formula; symmetry; theory; result
Sc₄C₂SI; R-3m, No. 166; r²SCAN; "unit cell volume (hexagonal axes) 410.2 Å³; number of formula units Z 3"
LiAg₄Cl₅; I4/m, No. 87; HSE06; "unit cell volume 423.8 Å³; number of atoms in the cell 20"
rhombohedral GeSe; R3m, No. 160; PW91; "unit cell volume (hexagonal axes) 141.0 Å³; number of atoms in the cell 6"
La₂AgAl₇; P-4m2, No. 115; OFR2; unit cell volume (10 atoms) 207.0 Å³
Sr₃CaGe₂O₈; Amm2, No. 38; MACE-MPA-0 (machine-learned potential); "unit cell volume 367.8 Å³; number of atoms in the cell 28"
ScSbSe₃; P2₁/m, No. 11; r2SCAN+D3(BJ); "unit cell volume 262.0 Å³; number of formula units Z 2"
TlInZr2O6; Amm2; SevenNet-0 (machine-learned potential); "unit cell volume (20 atoms) 302.7 Å³; volume per atom 15.14 Å³"
CsLaS2; R3m; r2SCAN+rVV10; "unit cell volume (hexagonal axes) 388.2 Å³; number of atoms in the cell 12; volume per atom 32.35 Å³"
Ti₂PtNiSi₂; P2₁/m, No. 11; PBEsol; "unit cell volume 164.2 Å³; number of formula units Z 2; volume per atom 13.68 Å³"
Ti₃Rh; P4/mmm, No. 123; PBE; unit cell volume (Z = 1) 63.80 Å³
TiNiRh₂; P6₃/mmc, No. 194; r²SCAN; "unit cell volume (Z = 6) 317.8 Å³; volume per atom 13.24 Å³"
Sr2AlNbO6; Fm-3m; PET-OMat-S (machine-learned potential); unit cell volume (40 atoms) 489.6 Å³
YCoSn₂; Cmcm, No. 63; r²SCAN; "unit cell volume 328.1 Å³; number of atoms in the cell 16"
Mn₄BeAlB₄; I-4m2, No. 119; r²SCAN; unit cell volume (20 atoms) 176.4 Å³
KNaLiVSe₄; I-4, No. 82; WC; "unit cell volume 426.9 Å³; number of atoms in the cell 16"
CoNiSi; Pnma, No. 62; r²SCAN; unit cell volume (12 atoms) 127.7 Å³